LiNiO2 (space group I41/amd) / r2SCAN+U / maximal altermagnetic spin-splitting energy 0.20 eV / mean altermagnetic spin-splitting energy ⟨ΔE⟩ 0.040 eV / stabilization energy of the best altermagnetic state over the best non-altermagnetic state 4.5 meV per magnetic atom
beta-V2Cu3O8 / r2SCAN+U / maximal altermagnetic spin-splitting energy 0.19 eV / mean altermagnetic spin-splitting energy ⟨ΔE⟩ 0.031 eV / stabilization energy of the best altermagnetic state over the best non-altermagnetic state 0.2 meV per magnetic atom
FeSrF5 (space group C2/c) / r²SCAN / maximal altermagnetic spin-splitting energy 0.01 eV / mean altermagnetic spin-splitting energy ⟨ΔE⟩ 0.002 eV / stabilization energy of the best altermagnetic state over the best non-altermagnetic state 0.0 meV per magnetic atom